Simulation summary

Calculations on Ba2Mg6AgGa [R-3m] with r²SCAN yield an ε1 at 633 nm of -8.1 and an imaginary part of the dielectric constant at a wavelength of 633 nm of 23.